Calculations on Hf2V5Ni3 (P-3m1, no. 164) with r²SCAN yield an E_f of -0.1 eV/atom. Calculations on YNbO3 (Pbcm) with r²SCAN yield an E_f of -3.3 eV/atom.